Computed values

formula; symmetry; case; theory; net magnetic moment μ [μB/atom]; expt.
BaEu2ZnO5; Pnma; -; r2SCAN meta-GGA; 1.3; -
In2Ti3S8; C2/m, monoclinic; -; r2SCAN meta-GGA; 0.0; -
L12 Fe3Ge; -; uniaxially strained by -3% along [111]; r2SCAN+SOC; 1.9; unstrained Fe3Ge (cubic L1_2 (ε1), Pm-3m): saturation moment per atom 1.65 μB (0 K)
Tl2RhW3O12; C2/m; -; r2SCAN meta-GGA; 0.1; -
Mn3MoN4; P3m1; -; r2SCAN meta-GGA; 0.0; -
VCuSi2; I-4m2, tetragonal; -; r2SCAN meta-GGA; 0.0; -
Rb2UF6; Cmcm; -; r2SCAN+U; 0.2; -
ordered VSe0.5S1.5; C2/m, monoclinic; -; r2SCAN+rVV10; 0.3; -